Li$_{3}$CeY$_{2}$Te$_{6}$ (space group C2/m) by HSE06 hybrid DFT -> calculated band gap 1.57 eV
Ni$_{5}$Ir$_{4}$Si$_{4}$ (space group I4/m) by r2SCAN meta-GGA -> average net Bader charge per Ni atom -0.09 e, average net Bader charge per Ir atom -1.13 e, average net Bader charge per Si atom 1.24 e
Ti3TcO8 (space group C222), (110) surface by r2SCAN meta-GGA -> specific surface energy 1.08 J/m2
CoGe$_{15}$Te$_{8}$Se$_{8}$ (space group P1) by r2SCAN meta-GGA -> max. atomic moment 2.30 Bohr magnetons, spontaneous magnetization 0.00 T, magnetic energy difference ΔE = E$_{other}$ − E$_{FM}$ (lowest-energy other order) -12 meV per magnetic atom
olivine-type Mg$_{2}$SiS$_{4}$, nitrogen dopant on a sulfur site, 4c site (0.07, 0.25, 0.74) by r²SCAN with HSE06 band edges (remark: further charges may be stable) -> ZPL position for electron capture by a center of charge 0 3.08 eV, lattice reorganization energy λ (e⁻ capture, initial q = 0) 0.85 eV, mean phonon energy ħω for electron capture at q = 0 46 meV, lower bound on the Huang–Rhys factor S for electron capture in charge state 0 18.6, configuration-coordinate crossing-point barrier for electron capture by the 0 charge state 1.46 eV, PL peak position for radiative electron capture by the 0 charge state 2.23 eV
Ag3Al4 (space group R3m) by r2SCAN meta-GGA -> unscreened intraband plasma energy 6.39 eV, energy of the lowest plasmon mode 12.34 eV, −ε$_{1}$/ε$_{2}$ at 633 nm 1.2, solar absorptance of an opaque sample 17 %, T$_{lum}$ (film thickness 10 nm) 13 %, width of the hyperbolic frequency range 0.00 eV
C$_{20}$H$_{14}$ClNO$_{4}$ (space group P$\bar{1}$) by r²SCAN+rVV10 -> C–H nearest-neighbor distance 1.08 angstrom, C–O nearest-neighbor distance 1.21 angstrom, C–N nearest-neighbor distance 1.36 angstrom, C–C nearest-neighbor distance 1.38 angstrom, C–Cl nearest-neighbor distance 1.74 angstrom
fcc Au (100)/monoclinic Bi$_{2}$In$_{4}$S$_{9}$ (100) interface by r²SCAN+rVV10 with HSE06 band edges (remark: this method failed a lab check: a barrier's change between two metals on one substrate) -> p-type barrier height 1.83 eV
Cu$_{4}$AuZn$_{4}$ (space group I4/mmm) by r2SCAN meta-GGA -> bulk modulus B 136 GPa
Ba$_{6}$Ru$_{3}$O$_{14}$ (space group P3), (0001) slab, terminated by a half layer of O, with 3 Ba beneath by r2SCAN meta-GGA -> vacuum work function 2.25 eV
ordered BaAgCuSe$_{1.5}$S$_{0.5}$ (space group Cm) by r2SCAN meta-GGA -> calculated band gap 1.36 eV
Sr2LaV2O7 (space group P21/m) by r2SCAN meta-GGA -> net magnetization 0.00 Bohr magnetons per atom
Y$_{6}$AsO$_{12}$ (space group R$\bar{3}$) by r2SCAN meta-GGA -> spontaneous magnetization 0.047 T, P(E$_{F}$) -99 %
RbNa$_{2}$CrO$_{4}$ (space group I$\bar{4}$2m) by r²SCAN+U -> formation energy per atom -1.98 eV per atom
ScPtGa (space group Pnma) by r2SCAN meta-GGA -> color coordinate L* 72, CIELAB a* (+ red, − green) 2, b* value 0.00, CIELAB chroma C* 2
D019 MoIr$_{3}$, yttrium dopant on a molybdenum site, 1 of 6 replaced by r2SCAN meta-GGA -> electronic density of states near the Fermi level (within about 0.4 eV) 0.527 states/eV per atom
BaSrPtAg (space group Amm2) by r2SCAN meta-GGA -> calculated electronic band gap E$_{g}$ with SOC included 0.00 eV
La$_{2}$ScZrO (space group P4/mmm) by r2SCAN meta-GGA (remark: metallic, and in good metals electrons carry most of the heat) -> K/μ 1.43, longitudinal wave speed c$_{L}$ 4.60 km/s, transverse wave speed c$_{T}$ 2.76 km/s, mean acoustic wave velocity 3.06 km/s, Debye temperature T$_{D}$ 316 K, κ$_{min}$ 0.68 W m⁻¹ K⁻¹
Rb$_{3}$Sb$_{2}$Br$_{9}$ (space group P$\bar{3}$m1) by HSE06+D3 -> formation energy per atom -1.25 eV per atom
cubic CoSi$_{2}$ (111)/hexagonal WSe$_{2}$ (0001) interface by r²SCAN+rVV10 with HSE06 band edges (remark: this method failed a lab check: a barrier's change between two metals on one substrate) -> n-type barrier height 1.14 eV, p-type barrier height 0.277 eV
ordered Ag$_{2}$Cd$_{0.5}$Hg$_{0.5}$Br$_{4}$ (space group Amm2) by r2SCAN meta-GGA -> m$_{h}$* (harmonic average over directions) 0.846 m₀, Ag$_{2}$HgBr$_{4}$–Ag$_{2}$CdBr$_{4}$ mixing energy (I$\bar{4}$2m endmembers as reference) -0.002 meV atom⁻¹
Mn3Co2RhAs3 (space group Amm2) by r²SCAN with spin–orbit coupling -> m$_{orb}$(Co) for M ∥ a 0.034 Bohr magnetons, Co orbital moment for magnetization along the b axis 0.040 Bohr magnetons
MgSc2O4 (space group Fd-3m) by r2SCAN meta-GGA -> ε$_{∞}$ 3.71, phonon contribution to the static permittivity 10.2, real part of the refractive index 1.93, birefringence Δn 0.000, sub-bandgap reflectance 0.100, electronic polarizability 9.48 Å³ per formula unit
La3Cr2CmV2O12 (space group Pmm2) by r²SCAN+U -> magnitude of m$_{s}$(Cr) with SOC 2.34 Bohr magnetons, magnitude of the Cm spin magnetic moment with spin-orbit coupling 6.35 Bohr magnetons, magnitude of m$_{s}$(V) with SOC 1.43 Bohr magnetons
stibioclaudetite (SbAsO$_{3}$), arsenic interstitial, defect formation energy minimized over growth conditions by r²SCAN+rVV10 with HSE06 band edges (remark: further charges may be stable) -> formation energy at the VBM for charge state +3 -2.34 eV, formation energy at the VBM for charge state +2 -0.20 eV, formation energy at the VBM for charge state +1 1.25 eV, formation energy at the VBM for charge state 0 3.17 eV, formation energy at the VBM for charge state -1 6.02 eV
Mg2AlAsN4 (space group Pmn21), temperature: 300, mass of: As, mass: 31.0 by Boltzmann equation in r²SCAN, with As's mass set to 31 -> relative coherence contribution to the lattice thermal conductivity at room temperature (BTE, r2SCAN, one element's mass changed) 0.42 %, four-phonon scattering fraction for heat-carrying modes at room temperature from the Boltzmann transport equation with r2SCAN and an altered atomic mass for one element 2.2 %, phonon MFP at 50% κ$_{L}$ accumulation at room temperature from the r2SCAN BTE with the atomic mass of one element modified 179.0 nm, r2SCAN phonon thermal conductivity in the a direction at room temperature from Boltzmann transport theory with one element's mass artificially altered 88.49 W m⁻¹ K⁻¹, κ$_{L}$ along b at room temperature (r2SCAN, phonon BTE, modified mass for one element) 59.11 W m⁻¹ K⁻¹, lattice thermal conductivity along the c axis at room temperature (BTE, r2SCAN, one element's mass modified) 82.82 W m⁻¹ K⁻¹
NaRa2O6Br (space group Fm-3m), -1% biaxial strain in the (001) plane by HSE06 hybrid DFT -> density 7.527 g/cm^3, average nearest-neighbour interatomic distance 2.069 angstrom, minimum distance from O to its nearest neighbors 1.778 angstrom, longest center-to-vertex distance in the O coordination polyhedron 1.786 angstrom
SrAgGe2O6 (space group C2/c) by r2SCAN meta-GGA -> bulk modulus B 80 GPa
Cs2RbPO4 (space group Imm2) by r2SCAN meta-GGA -> r2SCAN E$_{g}$ w/o SOC 3.83 eV
Pd$_{2}$AgSn (space group Fm$\bar{3}$m) by r2SCAN meta-GGA (remark: metallic, and in good metals electrons carry most of the heat) -> K/μ 5.36, longitudinal wave speed c$_{L}$ 4.06 km/s, transverse wave speed c$_{T}$ 1.57 km/s, mean acoustic wave velocity 1.78 km/s, Debye temperature T$_{D}$ 207 K, κ$_{min}$ 0.61 W m⁻¹ K⁻¹
Hg$_{2}$Zn$_{2}$O$_{2}$(SO$_{4}$)$_{2}$·H$_{2}$O (space group Pbcm) by r2SCAN meta-GGA -> energy above the convex hull 0.0 meV atom⁻¹, cohesive energy E$_{c}$ 3.69 eV per atom, density 5.74 g/cm^3, E$_{form}$ (SOC) -1.284 eV per atom
MgTiPt (space group P-3m1) by r2SCAN meta-GGA -> plasma frequency 2.99 eV, RMS Fermi velocity 3.25 ×10⁵ m/s, product of electrical resistivity ρ and carrier mean free path λ 18.8 ×10⁻¹⁶ Ω m², ħω_p,min 2.38 eV, largest principal plasma frequency 3.26 eV, resistivity scaling figure of merit ρλ for the best axis 16.0 ×10⁻¹⁶ Ω m²